We ran r²SCAN+rVV10 on BrPo (C2/m) and found that its electron mass (along b) is 0.12 m_e, its electron mass (along a) is 0.29 m_e and its electron mass (normal to the ab plane) is 5.6 m_e.
When C18H12O4S4 (P-1) is calculated with r²SCAN+rVV10, the electron mass (at 3° from [110]) is 1.4 m_e, the electron mass (at 15° from [1−10]) is 3.4 m_e and the electron mass (at 7° from the normal to the ab plane) is 21 m_e.
When Br2Cl2NbORb (C2) is calculated with r²SCAN+rVV10, the electron mass (at 9° from the normal to the ab plane) is 1.1 m_e, the electron mass (along b) is 5.9 m_e and the electron mass (at 9° from a) is 12 m_e.
When I4LiTi (P2/m) is calculated with r²SCAN+U+rVV10, the electron mass (along b) is 6.0 m_e, the electron mass (at 19° from [101]) is 7.4 m_e and the electron mass (at 22° from [10−1]) is 16 m_e.
When CrCsF6Ti (C2) is calculated with r²SCAN+U, the electron mass (at 4° from the normal to the bc plane) is 3.9 m_e and the electron mass (at 4° from c) is 50 m_e.
We ran r²SCAN on sodium dihydrogen orthophosphate (P21/c) and found that its electron mass (at 20° from the normal to the bc plane) is 0.51 m_e, its electron mass (along b) is 0.53 m_e and its electron mass (at 20° from c) is 0.54 m_e.
When GdMgRbTe3 (Cmcm) is calculated with r²SCAN+rVV10, the electron mass (along c) is 14 m_e and the electron mass (along a) is 24 m_e.
When vanadyl arsenate (Pna21) is calculated with r²SCAN, the electron mass (along a) is 3.3 m_e, the electron mass (along b) is 5.6 m_e and the electron mass (along c) is 9.9 m_e.